tetragonal AuLaO [P4/nmm, No. 129] by r2SCAN → unit-cell volume 124.0 Å³, number of atoms in the cell 6
monoclinic TaAuO3 [C2/m, No. 12] by r²SCAN+rVV10 → unit-cell volume (Z = 8) 580.0 Å³
monoclinic Ga2AgS3I [Cm, No. 8] by r2SCAN → unit-cell volume (14 atoms) 346.5 Å³
triclinic Cd3ZnSe4O12 [P-1, No. 2] by SevenNet-0 (machine-learned potential) → unit-cell volume 276.7 Å³, number of formula units Z 1
VN [P4/nmm] by PET-MAD-S 1.6 (machine-learned potential) → unit-cell volume 34.49 Å³, number of atoms in the cell 4, volume per atom 8.622 Å³
CoAg [Amm2] by MACE-MPA-0 (machine-learned potential) → unit-cell volume 58.91 Å³, number of atoms in the cell 4
orthorhombic CuAg2W [Pmmm, No. 47] by PET-MAD-S 1.6 (machine-learned potential) → unit-cell volume (Z = 1) 61.62 Å³
Ba5Sb3O [I4/mcm] by r²SCAN+rVV10 → unit-cell volume (Z = 4) 1325 Å³
GaInN2 [P3m1] by MACE-MPA-0 (machine-learned potential) → unit-cell volume (4 atoms) 55.32 Å³
rhombohedral GaInSe2 [R3m, No. 160] by LDA → unit-cell volume (hexagonal axes) 311.7 Å³, number of formula units Z 3
monoclinic BiPO4 [P21/m, No. 11] by r2SCAN → unit-cell volume (12 atoms) 163.0 Å³
monoclinic Sn2GeSi3N8 [Pm, No. 6] by PBEsol → unit-cell volume 174.9 Å³, number of atoms in the cell 14, volume per atom 12.50 Å³
Ge4Si [R3m] by optB88-vdW → unit-cell volume (hexagonal axes) 707.9 Å³, number of formula units Z 6, volume per atom 23.60 Å³
orthorhombic Si9O17 [Immm, No. 71] by r2SCAN → unit-cell volume (Z = 4) 1862 Å³
tetragonal MoTa7 [P4/mmm, No. 123] by r2SCAN → unit-cell volume 141.9 Å³, number of formula units Z 1
orthorhombic Ni2LaSbN [Cmcm, No. 63] by r2SCAN → unit-cell volume 325.9 Å³, number of atoms in the cell 20, volume per atom 16.29 Å³